## ZrMoO4 (space group I41/amd)
HSE06 results
computed band-gap energy: 3.0 eV